First-principles data

Formula, Space group, Theory, Result
Sn3Se4Te2, P-3m1, rVV10, unit cell volume 258.3 Å³; number of atoms in the cell 9
ordered HgTe0.75Se0.25, P-43m, PET-OMAD-S (machine-learned potential), unit cell volume (8 atoms) 265.4 Å³
2H-tungsten diselenide, -, r2SCAN+rVV10, unit cell volume (6 atoms) 124.6 Å³; volume per atom 20.76 Å³
ZnTe, F-43m, DFT-PBEsol, unit cell volume 223.4 Å³; number of formula units Z 4; volume per atom 27.92 Å³
Mg3O2Se, P-3m1, DFT-PBE, unit cell volume 78.32 Å³; number of formula units Z 1; volume per atom 13.05 Å³
chromium tantalate, Pbcn, r2SCAN+U, unit cell volume 259.0 Å³; number of atoms in the cell 24
BeCdZn4S2TeSe3, P1, MACE-MPA-0+D3(BJ) (machine-learned potential), unit cell volume (Z = 1) 267.1 Å³
Suzuki-type Na6CdCl8, -, DFT (r2SCAN), unit cell volume (Z = 4) 1411 Å³
B11 ZrAg, P4/nmm, DFT (r2SCAN), unit cell volume 80.05 Å³; number of atoms in the cell 4
V4TiC4, I4/m, GFN1-xTB (tight binding), unit cell volume 172.2 Å³; number of atoms in the cell 18; volume per atom 9.565 Å³
KNa2Pb3Mg3In3Se12, I222, DFT (r2SCAN), unit cell volume (Z = 2) 1213 Å³; volume per atom 25.28 Å³
Rb16Hg7TiF32, P4/mmm, r2SCAN0, unit cell volume (56 atoms) 1174 Å³